Calculated properties

r2SCAN run on LiTl2 (I4/mmm) finished: volume of the unit cell (Z = 2) = 145.0 Å³
r2SCAN run on orthorhombic LaBO3 finished: volume of the unit cell (Z = 4) = 247.6 Å³
Stillinger-Weber (force field) run on Hg3 S2 Se1 (No. 9) finished: volume of the unit cell = 626.0 Å³, number of atoms in the cell = 24
WC run on RuAl2 intermetallic (No. 139) finished: volume of the unit cell (6 atoms) = 82.74 Å³, volume per atom = 13.79 Å³
r2SCAN run on Na2PbPBr (Cmmm) finished: volume of the unit cell (Z = 2) = 287.5 Å³
PET-OMat-S (machine-learned potential) run on Ru4Ni3 intermetallic (No. 139) finished: volume of the unit cell (Z = 2) = 176.6 Å³
PBEsol run on Mg2La2Sb2N (I4/mmm) finished: volume of the unit cell = 327.7 Å³, number of formula units Z = 2
PBEsol run on scandium indium oxide (ScIn3O6) (No. 146) finished: volume of the unit cell (hexagonal axes, Z = 3) = 374.9 Å³
PET-OMAD-S (machine-learned potential) run on C8 Si7 Sn1 (No. 156) finished: volume of the unit cell = 176.0 Å³, number of formula units Z = 1
r2SCAN run on ScNb3Fe8 (R3m) finished: volume of the unit cell (hexagonal axes, Z = 3) = 499.3 Å³
r2SCAN run on MAX-phase Zr2GaC finished: volume of the unit cell = 136.2 Å³, number of atoms in the cell = 8
SevenNet-l3i5 (machine-learned potential) run on yttrium scandium aluminum nitride (YSc6AlN8) (No. 6) finished: volume of the unit cell = 186.5 Å³, number of formula units Z = 1